First-principles data

Compound & Symmetry & Theory & Peak volumetric MCE entropy change (ΔB = 5 T) [mJ/(cm³ K)] & Maximum magnetic entropy change for a field change of 5 T [J/(kg K)] \\
\hline
ZnCr$_2$Se$_4$ & Fd-3m & classical Monte Carlo in a field (on HSE06's couplings and r2SCAN's moments) & 26.5 & 4.8 \\